When inverse spinel Cd2SnO4 in Imma is calculated with HSE06 hybrid DFT, the unit cell volume (Z = 4) is 391.4 Å³.

When HfTiS2Se2 in P2/m is calculated with vdW-DF2, the cell volume is 148.6 Å³ and the number of formula units Z is 1.

We ran r2SCAN meta-GGA on chalcopyrite AgTlSe2 and found that its unit-cell volume is 468.1 Å³ and its number of formula units Z is 4.

When NaRh2As2 in I4/mmm is calculated with r2SCAN meta-GGA, the cell volume (Z = 2) is 192.4 Å³.

When LaMn2In2B in P4/mmm is calculated with r2SCAN meta-GGA, the volume of the conventional unit cell (6 atoms) is 116.4 Å³.

We ran r2SCAN meta-GGA on the hafnium rhodium silicide Hf2RhSi2 in P4/mbm and found that its unit cell volume (10 atoms) is 161.5 Å³ and its volume per atom is 16.15 Å³.

We ran revPBE on iron(II) aluminate spinel and found that its volume of the conventional unit cell (56 atoms) is 563.9 Å³.

When the zirconium titanium niobium iodide ZrTiNb2I12 in C2/m is calculated with rev-vdW-DF2 (remark: doubtful), the unit-cell volume is 1114 Å³ and the number of formula units Z is 2.

We ran DFT (PBEsol) on IrAgCu2Al4 in P3m1 and found that its volume of the conventional unit cell is 119.4 Å³ and its number of formula units Z is 1.

We ran r²SCAN+rVV10 on the barium strontium palladium silicide BaSrPdSi in R3m and found that its unit cell volume (hexagonal axes, 12 atoms) is 418.0 Å³ and its volume per atom is 34.83 Å³.

When CsCl-type ruthenium monosilicide in Pm-3m is calculated with DFT-LDA, the conventional cell volume is 24.32 Å³, the number of atoms in the cell is 2 and the volume per atom is 12.16 Å³.

We ran DFT (PBE) on ordered PbGe2.5Si2.5 in P3m1 and found that its volume of the conventional unit cell (12 atoms) is 301.3 Å³.

We ran DFT (PBEsol) on Fr6H2Br3Cl in Cm and found that its cell volume V (24 atoms) is 1027 Å³ and its volume per atom is 42.78 Å³.

When Sc2Rh4ZnSn intermetallic in R-3m is calculated with r2SCAN meta-GGA, the conventional cell volume (hexagonal axes) is 372.9 Å³, the number of atoms in the cell is 24 and the volume per atom is 15.54 Å³.

We ran DFT (PBEsol) on NiAgRu2 intermetallic in I4/mmm and found that its volume of the conventional unit cell is 107.2 Å³ and its number of atoms in the cell is 8.

We ran r2SCAN meta-GGA on AlYCu2 intermetallic in Fm-3m and found that its conventional cell volume (Z = 4) is 265.5 Å³.

When ScNaSSe in R3m is calculated with r2SCAN meta-GGA, the unit cell volume (hexagonal axes, Z = 3) is 287.7 Å³.

When xenotime yttrium orthophosphate in I4_1/amd is calculated with vdW-DF3-opt2, the volume of the conventional unit cell (24 atoms) is 287.5 Å³.

We ran PBE+U on FeNO4 in Cmcm and found that its unit-cell volume is 241.4 Å³, its number of formula units Z is 4 and its volume per atom is 10.06 Å³.

We ran rev-vdW-DF2 on AlB5P6 in Pm and found that its conventional cell volume (Z = 1) is 156.8 Å³ and its volume per atom is 13.07 Å³.

When Ge4S3Se3Te2 in P3m1 is calculated with r²SCAN+rVV10, the unit cell volume is 275.5 Å³ and the number of formula units Z is 1.

We ran PBEsol+D3(BJ) on the indium gallium aluminum antimonide InGaAl5Sb7 in R3m and found that its volume of the conventional unit cell (hexagonal axes, 42 atoms) is 1219 Å³.

When ordered Sc0.5Al0.5N in Pna2_1 is calculated with r2SCAN meta-GGA, the cell volume is 193.9 Å³ and the number of atoms in the cell is 16.

When the indium aluminum telluride InAlTe3 in Cm is calculated with PBE+D3(BJ), the unit cell volume is 290.1 Å³ and the number of atoms in the cell is 10.

When rock-salt sodium fluoride in Fm-3m is calculated with DFT (PBE), the unit cell volume is 103.5 Å³, the number of formula units Z is 4 and the volume per atom is 12.94 Å³.

We ran r²SCAN+rVV10 on the silver indium arsenide Ag2InAs in P2_1 and found that its unit cell volume (48 atoms) is 1076 Å³ and its volume per atom is 22.42 Å³.

When tripotassium vanadate in I-42m is calculated with DFT (PBEsol), the unit cell volume (16 atoms) is 318.6 Å³ and the volume per atom is 19.91 Å³.

When Dy2RhCoZn2 intermetallic in Pnma is calculated with DFT (PBE), the unit-cell volume is 436.8 Å³ and the number of formula units Z is 4.

When delta′-niobium mononitride in P6_3/mmc is calculated with DFT (PBEsol), the volume of the unit cell (4 atoms) is 41.70 Å³.

We ran r2SCAN meta-GGA on the aluminum rhodium oxide AlRhO2 in P6_3/mmc and found that its volume of the unit cell is 80.40 Å³ and its number of formula units Z is 2.

We ran PET-OMat-S (machine-learned potential) on FeCo9 in Amm2 and found that its unit cell volume (20 atoms) is 215.2 Å³ and its volume per atom is 10.76 Å³.

When cubic perovskite BZO is calculated with r2SCAN meta-GGA, the conventional cell volume (5 atoms) is 74.35 Å³ and the volume per atom is 14.87 Å³.